Formula, Functional, dγ_SF/dc [mJ/m² per at.%], Solute-free stacking fault energy [mJ/m²], Misfit volume ΔV [Å3]
P impurity in Ag, r²SCAN, -2.195, 18.212, -1.356
Ag impurity in Au, r²SCAN, -0.065, 32.428, -0.352